Simulation summary

At the r2SCAN+rVV10 level, Y₂ScIn₃Te₆ (C2/m, No. 12) shows a unit-cell volume (Z = 2) of 773.3 Å³.
According to PET-OMat-S+D3(BJ) (machine-learned potential), SnO (Cmce) has a unit-cell volume (16 atoms) of 271.1 Å³.
According to SevenNet-0 (machine-learned potential), SrCuSe₂ (P4/mmm, No. 123) has a cell volume V of 101.9 Å³ and a number of atoms in the cell of 4.
At the r2SCAN meta-GGA level, Y3Ga3Al2O12 (Ia-3d) shows a volume of the unit cell of 1797 Å³, a number of atoms in the cell of 160 and a volume per atom of 11.23 Å³.